Calculated properties

Task: estimate the AM05 result for Fe2As2O7 (P21/c, #14) (remark: another spin order may be lower).
Answer: magnetic moment 8.04 μB/formula unit

Q: What does r²SCAN give for α-magnesium silver antimonide?
A: The magnetic moment is 0.00 μB/formula unit.

Task: estimate the SCAN result for V3Mn3Sn2 (Pm, #6) (remark: doubtful; another spin order may be lower).
Answer: magnetic moment 6.38 μB/formula unit

Q: What does r²SCAN give for AgInS2 (R-3m)?
A: The magnetic moment is 0.00 μB/formula unit.